Q: What does r²SCAN give for a neutral Sn vacancy in YRu4Sn6 (I-42m) (site 8i at 0.17 0.17 0.71, Sn-rich)?
A: The formation energy E_f is 2.99 eV.

Task: estimate the rSCAN result for a neutral O vacancy (site 1 of 4) in AsNbO4 (Pc) (24-atom cell, from the pure elements) (remark: doubtful: it includes the strain energy of another functional's geometry).
Answer: formation energy E_f 4.26 eV

Q: What does MACE-MPA-0 (machine-learned potential) give for a neutral Ga monovacancy in AlGaZr4 (P4/mcc, tetragonal) (24-atom supercell, elemental reference states)?
A: The formation energy E_f is 2.63 eV.

Task: estimate the r²SCAN+D3(BJ) result for a neutral O interstitial in NScZnZr2 (P4/mmm, tetragonal) (30-atom supercell, elemental reference states).
Answer: formation energy E_f -4.47 eV

Q: What does r²SCAN give for a neutral In vacancy in Au3In (Pmmn) (In-rich) (remark: ends as Au on In's site beside a vacancy of Au)?
A: The formation energy E_f is 1.04 eV.

Task: estimate the r²SCAN result for a neutral O monovacancy in Al8CaCu6O24Pb (Pm-3, cubic) (oxygen chemical potential at its upper limit).
Answer: formation energy E_f 1.96 eV

Task: estimate the r²SCAN result for a neutral C interstitial in Ag2Al7Ca3 (R-3m, rhombohedral) (48-atom supercell, elemental reference states).
Answer: formation energy E_f 1.79 eV

Task: estimate the PET-MAD-S 1.6 (machine-learned potential) result for a neutral Zn monovacancy in Ir2SrZn (R-3m, rhombohedral) (32-atom supercell, elemental reference states).
Answer: formation energy E_f 1.88 eV

Q: What does r²SCAN give for a neutral Sr monovacancy in Ga2O4Sr (P21/c, monoclinic) (Wyckoff 4e, x = 0.2, y = 0.15, z = 0.2, strontium-rich growth conditions)?
A: The formation energy E_f is 10.07 eV.

Task: estimate the r²SCAN result for a neutral Pt monovacancy (site 2 of 3) in Ni7PdPt3 (P1, triclinic) (33-atom supercell, elemental reference states).
Answer: formation energy E_f 1.65 eV

Task: estimate the r²SCAN result for a neutral Ge vacancy in Fe3Ge (Pm-3m) (Ge-rich).
Answer: formation energy E_f 2.36 eV

Task: estimate the r²SCAN+rVV10 result for a neutral H interstitial in BrLuS (Pmmn, orthorhombic) (24-atom supercell, elemental reference states).
Answer: formation energy E_f 2.18 eV

Task: estimate the r²SCAN+D4 result for a neutral As vacancy (3-fold site) in AlB3P2As2 (P3m1) (32-atom cell, from the pure elements) (remark: doubtful: it includes the strain energy of another functional's geometry).
Answer: formation energy E_f 2.90 eV

Task: estimate the r²SCAN result for a neutral S monovacancy in AsSU (P4/nmm, tetragonal) (24-atom supercell, elemental reference states).
Answer: formation energy E_f 4.61 eV

Task: estimate the PET-OMAD-S (machine-learned potential) result for a neutral Ta-on-Ti antisite defect in AlC4Ta2Ti (P2/m, monoclinic) (32-atom supercell, elemental reference states).
Answer: formation energy E_f 0.47 eV

Task: estimate the r²SCAN result for a neutral Ti monovacancy in MAX-phase CGeTi2 (32-atom supercell, elemental reference states) (remark: doubtful).
Answer: formation energy E_f 4.42 eV

Q: What does GGA-PBEsol give for a neutral Li monovacancy in Br4FeLi2 (Cmmm, orthorhombic) (28-atom supercell, elemental reference states)?
A: The formation energy E_f is 2.08 eV.

Q: What does BEEF-vdW give for a neutral Ni monovacancy in Co2Fe4MnNi (I4/mmm, tetragonal) (32-atom supercell, elemental reference states) (remark: doubtful: it includes the strain energy of another functional's geometry)?
A: The formation energy E_f is 1.48 eV.

Q: What does r²SCAN give for a neutral Al monovacancy in Al2N3Ti5 (R-3m, rhombohedral) (aluminum chemical potential at its upper limit)?
A: The formation energy E_f is 3.40 eV.

Q: What does r²SCAN give for a neutral O monovacancy (site 8 of 8) in Ga2GeMg3O8 (Cm, monoclinic) (28-atom supercell, elemental reference states)?
A: The formation energy E_f is 6.28 eV.

Task: estimate the GGA-PBEsol result for a neutral Ga-on-Al antisite defect in AlCaGa3 (I4mm, tetragonal) (25-atom supercell, elemental reference states).
Answer: formation energy E_f -0.28 eV

Task: estimate the r²SCAN result for a neutral Sn monovacancy in Al2As5CuSn2 (C2, monoclinic) (tin chemical potential at its upper limit).
Answer: formation energy E_f 2.92 eV

Task: estimate the PET-OMat-S (machine-learned potential) result for a neutral Mn vacancy in MgMnRh2 (P4/mmm) (32-atom cell, from the pure elements).
Answer: formation energy E_f 2.23 eV

Task: estimate the r²SCAN result for a neutral H monovacancy in dittmarite-type CoH2KO5P (40-atom supercell, elemental reference states) (remark: doubtful).
Answer: formation energy E_f 1.65 eV